First-principles data

cobalt manganite (I4_1/amd) | r²SCAN+rVV10 | theoretical density 5.24 g/cm3 | energy above the lowest-energy combination of other phases -2 meV per atom | E_coh 5.22 eV/atom | total DOS at the Fermi energy 0.09 per eV per atom
Ag2S4SiTl2 (Fddd) | r²SCAN+rVV10 | theoretical density 6.14 g/cm3 | energy above the lowest-energy combination of other phases -3 meV per atom | E_coh 3.64 eV/atom
KInSnS4 (P21/m) | r²SCAN+rVV10 | theoretical density 3.61 g/cm3 | energy above the lowest-energy combination of other phases -30 meV per atom | E_coh 3.68 eV/atom [expt.: KInSnS4 (trigonal): density 3.4399 g/cm³ (calculated from X-ray cell)]
Li2RhSb (F-43m) | DFT (r2SCAN) | theoretical density 6.56 g/cm3 | energy above the lowest-energy combination of other phases 80 meV per atom | E_coh 3.38 eV/atom | total DOS at the Fermi energy 0.44 per eV per atom
BeZr2O2N2 (P21212) | DFT (r2SCAN) | theoretical density 5.02 g/cm3 | energy above the lowest-energy combination of other phases 159 meV per atom | E_coh 6.76 eV/atom
LiCdCl3 (R-3m) | vdW-DF3-opt2 | theoretical density 3.01 g/cm3 | energy above the lowest-energy combination of other phases 149 meV per atom
lithium aluminum disulfide (I-42d) | r²SCAN+rVV10 | theoretical density 2.08 g/cm3 | energy above the lowest-energy combination of other phases -77 meV per atom | E_coh 4.35 eV/atom
vanadium(IV) oxide(B) | r²SCAN+U | theoretical density 4.03 g/cm3 | energy above the lowest-energy combination of other phases 8 meV per atom | total DOS at the Fermi energy 0.25 per eV per atom [expt.: density 4.05 g/cm³ (VO2(B))]
BaGe4KRu4 (F222) | DFT (r2SCAN) | theoretical density 6.78 g/cm3 | energy above the lowest-energy combination of other phases 29 meV per atom | E_coh 4.71 eV/atom | total DOS at the Fermi energy 0.31 per eV per atom
CuKO (Cmcm) | DFT (PBE) | theoretical density 2.94 g/cm3 | energy above the lowest-energy combination of other phases 8 meV per atom | E_coh 3.48 eV/atom [expt.: CuKO (KAgO type, I-4m2): density 3.27 g/cm³ (directly measured density)]
AcNRh (P4_2/mmc) | DFT (r2SCAN) | theoretical density 9.81 g/cm3 | energy above the lowest-energy combination of other phases -66 meV per atom | E_coh 5.50 eV/atom | total DOS at the Fermi energy 0.39 per eV per atom
Eu2Se4Si (P2_1) | DFT (r2SCAN) | theoretical density 5.61 g/cm3 | E_coh 4.30 eV/atom
bismuth(III) iodide (Pnma) | DFT (PBE) | theoretical density 4.41 g/cm3 | energy above the lowest-energy combination of other phases 24 meV per atom | E_coh 2.08 eV/atom [expt.: BiI3 (R-3): cohesive energy 1.62 eV per atom (heats of formation); BiI3 (hexagonal layered, R-3): density 5.8 g/cm³]
Al2Cu9LiZn7 (R3m) | DFT (r2SCAN) | theoretical density 7.60 g/cm3 | energy above the lowest-energy combination of other phases 25 meV per atom
Cs2MoO2S2 (C2/c) | r²SCAN+rVV10 | theoretical density 3.95 g/cm3 | energy above the lowest-energy combination of other phases -8 meV per atom | E_coh 4.54 eV/atom
Cl3KRa (Cmcm) | r²SCAN+rVV10 | theoretical density 3.76 g/cm3 | energy above the lowest-energy combination of other phases 48 meV per atom | E_coh 3.96 eV/atom
CrH2KN2 (R-3m) | DFT (r2SCAN) | theoretical density 3.38 g/cm3 | energy above the lowest-energy combination of other phases 330 meV per atom | E_coh 3.34 eV/atom
CoCsF6Fe (C2/m) | r²SCAN+U | theoretical density 4.20 g/cm3 | energy above the lowest-energy combination of other phases -13 meV per atom
Cl3KSr (R-3) | r²SCAN+rVV10 | theoretical density 2.35 g/cm3 | energy above the lowest-energy combination of other phases 56 meV per atom | E_coh 3.99 eV/atom
vanadium antimonate (Cc) | DFT (r2SCAN) | theoretical density 5.26 g/cm3 | E_coh 5.14 eV/atom [expt.: VSbO4 (P42/mnm): density 5980 kg/m³]
As3Ca3In (Pnma) | DFT (r2SCAN) | theoretical density 4.21 g/cm3 | energy above the lowest-energy combination of other phases -16 meV per atom | E_coh 3.66 eV/atom
NaO6OsRh2 (C2/m) | DFT (r2SCAN) | theoretical density 6.42 g/cm3 | E_coh 4.81 eV/atom
C4CuN3 (Cc) | DFT (r2SCAN) | theoretical density 1.54 g/cm3 | E_coh 5.67 eV/atom
GeLi2Ni2Si (P4mm) | DFT (r2SCAN) | theoretical density 4.35 g/cm3 | energy above the lowest-energy combination of other phases 98 meV per atom | E_coh 3.85 eV/atom | total DOS at the Fermi energy 0.38 per eV per atom